Calculated properties

Task: estimate the PBEsol+U+SOC result for Bi₂TmO₄Br (P4/mmm) (+0.75% (001) biaxial strain).
Answer: largest on-site spin moment 1.319 μ_B and maximum absolute m_orb over all atomic sites 1.710 μ_B